1. Zr-Ru-Pd compound Zr<sub>5</sub>Ru<sub>4</sub>Pd in P4/mmm: r²SCAN plasma energy ħω_p 4.11 eV, rms Fermi velocity ⟨v_F²⟩^(1/2) 4.60 ×10⁵ m/s, resistivity–mean free path product (ρλ) 14.7 ×10⁻¹⁶ Ω m², ω<sub>p</sub>,min 3.96 eV, maximum Drude plasma frequency 4.18 eV, ρλ along the most favorable axis 14.5 ×10⁻¹⁶ Ω m²
2. lanthanum copper zinc silicide La<sub>3</sub>Cu<sub>2</sub>Zn<sub>2</sub>Si<sub>4</sub> in Immm: r²SCAN plasma energy ħω_p 2.78 eV, rms Fermi velocity ⟨v_F²⟩^(1/2) 3.90 ×10⁵ m/s, resistivity–mean free path product (ρλ) 28.2 ×10⁻¹⁶ Ω m², ω<sub>p</sub>,min 2.27 eV, maximum Drude plasma frequency 3.18 eV, ρλ along the most favorable axis 24.0 ×10⁻¹⁶ Ω m²
3. V4GeAsN2 in P-6m2: r²SCAN plasma energy ħω_p 3.30 eV, rms Fermi velocity ⟨v_F²⟩^(1/2) 2.97 ×10⁵ m/s, resistivity–mean free path product (ρλ) 15.1 ×10⁻¹⁶ Ω m², ω<sub>p</sub>,min 2.92 eV, maximum Drude plasma frequency 3.48 eV, ρλ along the most favorable axis 12.6 ×10⁻¹⁶ Ω m²
4. Zr3NiAl3Ge2 in P-62m: r²SCAN plasma energy ħω_p 2.65 eV, rms Fermi velocity ⟨v_F²⟩^(1/2) 3.14 ×10⁵ m/s, resistivity–mean free path product (ρλ) 24.2 ×10⁻¹⁶ Ω m², ω<sub>p</sub>,min 1.70 eV, maximum Drude plasma frequency 3.02 eV, ρλ along the most favorable axis 19.0 ×10⁻¹⁶ Ω m²
5. Pd-Cu-Au compound Pd<sub>4</sub>Cu<sub>7</sub>Au in P-3m1: r²SCAN plasma energy ħω_p 6.55 eV, rms Fermi velocity ⟨v_F²⟩^(1/2) 8.42 ×10⁵ m/s, resistivity–mean free path product (ρλ) 9.85 ×10⁻¹⁶ Ω m², ω<sub>p</sub>,min 6.53 eV, maximum Drude plasma frequency 6.56 eV, ρλ along the most favorable axis 9.51 ×10⁻¹⁶ Ω m²
6. Ti-Cr-Ru compound Ti<sub>5</sub>CrRu<sub>4</sub> in P4/mmm: r²SCAN plasma energy ħω_p 4.09 eV, rms Fermi velocity ⟨v_F²⟩^(1/2) 4.48 ×10⁵ m/s, resistivity–mean free path product (ρλ) 15.9 ×10⁻¹⁶ Ω m², ω<sub>p</sub>,min 3.29 eV, maximum Drude plasma frequency 4.44 eV, ρλ along the most favorable axis 13.1 ×10⁻¹⁶ Ω m²
7. Sc3IrPd2 in Cmmm: r²SCAN plasma energy ħω_p 5.25 eV, rms Fermi velocity ⟨v_F²⟩^(1/2) 5.77 ×10⁵ m/s, resistivity–mean free path product (ρλ) 10.7 ×10⁻¹⁶ Ω m², ω<sub>p</sub>,min 5.15 eV, maximum Drude plasma frequency 5.34 eV, ρλ along the most favorable axis 10.1 ×10⁻¹⁶ Ω m²
8. Hf-Mn-Pd compound Hf<sub>4</sub>MnPd in P4/mmm: r²SCAN plasma energy ħω_p 3.74 eV, rms Fermi velocity ⟨v_F²⟩^(1/2) 3.41 ×10⁵ m/s, resistivity–mean free path product (ρλ) 13.8 ×10⁻¹⁶ Ω m², ω<sub>p</sub>,min 2.86 eV, maximum Drude plasma frequency 4.10 eV, ρλ along the most favorable axis 11.9 ×10⁻¹⁶ Ω m²
9. copper vanadium sulfide Cu<sub>3</sub>V<sub>4</sub>S<sub>8</sub> in Cm: r²SCAN plasma energy ħω_p 0.48 eV, rms Fermi velocity ⟨v_F²⟩^(1/2) 0.97 ×10⁵ m/s, resistivity–mean free path product (ρλ) 229 ×10⁻¹⁶ Ω m², ω<sub>p</sub>,min 0.40 eV, maximum Drude plasma frequency 0.61 eV, ρλ along the most favorable axis 174 ×10⁻¹⁶ Ω m²
10. Ca-Sc-Ni-Ga compound CaScNi<sub>2</sub>Ga in Imm2: r²SCAN plasma energy ħω_p 4.08 eV, rms Fermi velocity ⟨v_F²⟩^(1/2) 3.89 ×10⁵ m/s, resistivity–mean free path product (ρλ) 13.0 ×10⁻¹⁶ Ω m², ω<sub>p</sub>,min 2.65 eV, maximum Drude plasma frequency 5.65 eV, ρλ along the most favorable axis 7.93 ×10⁻¹⁶ Ω m²
11. lanthanum gold silicide La<sub>6</sub>AuSi<sub>2</sub> in Immm: r²SCAN plasma energy ħω_p 1.43 eV, rms Fermi velocity ⟨v_F²⟩^(1/2) 1.59 ×10⁵ m/s, resistivity–mean free path product (ρλ) 43.1 ×10⁻¹⁶ Ω m², ω<sub>p</sub>,min 1.16 eV, maximum Drude plasma frequency 1.69 eV, ρλ along the most favorable axis 32.1 ×10⁻¹⁶ Ω m²
12. lanthanum cobalt germanide LaCo<sub>4</sub>Ge<sub>4</sub> in I4/m: r²SCAN plasma energy ħω_p 2.22 eV, rms Fermi velocity ⟨v_F²⟩^(1/2) 2.23 ×10⁵ m/s, resistivity–mean free path product (ρλ) 24.7 ×10⁻¹⁶ Ω m², ω<sub>p</sub>,min 2.05 eV, maximum Drude plasma frequency 2.54 eV, ρλ along the most favorable axis 18.5 ×10⁻¹⁶ Ω m²